Calculated properties

orthorhombic Sc4TlS2 (Cmcm) was studied in r²SCAN, where its net magnetic moment equals 0.00 μB per formula unit.
Within r²SCAN, monoclinic Zr2V4Sn3C3 (C2/c) is found to have a net magnetic moment of 0.00 μB per formula unit.
Within r2SCAN+rVV10, rhombohedral Ag6V2O7 (R-3) is found to have a net magnetic moment of 0.00 μB per formula unit.
Bi2Te (P-3m1) was studied in GGA-PBE, where its net magnetic moment equals 0.00 μB per formula unit.
Within r²SCAN, monoclinic YMgAlGeO6 (P2_1/c) is found to have a net magnetic moment of 0.00 μB per formula unit.
Within r2SCAN+rVV10, tetragonal Tl2InGaTe4 (P4/nbm) is found to have a net magnetic moment of 0.00 μB per formula unit.
Within r2SCAN+rVV10, rhombohedral LiMnCl3 (R-3) (remark: other calculations of this phase find no net moment) is found to have a net magnetic moment of 5.0 μB per formula unit.
tetragonal HfZrSi2O8 (I-4m2) was studied in r²SCAN, where its net magnetic moment equals 0.00 μB per formula unit.